Calculated properties

Formula  Symmetry  Case  Functional  Remark  Result
SnZn2GeN4  I-4  temperature: 300 K  r2SCAN  -  κ_L along a 45 W/mK; lattice thermal conductivity along the b axis 45 W/mK; lattice thermal conductivity along the c axis 47 W/mK
orthorhombic Mo2C(010) on antiperovskite Na3OCl(100)  -  -  r2SCAN+rVV10  this method failed a lab check: work of separation  work of separation (WoS) 2.07 J/m2